Calculated properties

- Y2Sc2Se3S [Pm]: r2SCAN+rVV10 unit cell volume (8 atoms) 170.7 Å³